Formula & Symmetry & Functional & Result \\
\hline
CaCd$_2$NpO$_6$ & R3, #146 & r2SCAN shifted to the HSE06 gap & direct optical absorption onset E$_{onset}$ at 1 μm⁻¹ 4.61 eV; computed E$_{onset}$ − E$_g$ 0.80 eV; direct optical absorption onset E$_{onset}$ at 10 μm⁻¹ 4.74 eV; direct-transition absorption coefficient α(589 nm) 0.00 per μm; ideal PCE at 0.5 μm absorber thickness (direct transitions only) 0.0 % \\
Ni14SnSb & P4/mmm & r²SCAN & mean atomic volume 11.6 Å³/atom \\